orthorhombic Y3Rh2Ge [Cmcm]
functional: DFT-r2SCAN
states at Fermi level: 0.628 per eV per atom

monoclinic CoAgAs [P21/c]
functional: r2SCAN+rVV10
states at Fermi level: 0.34 per eV per atom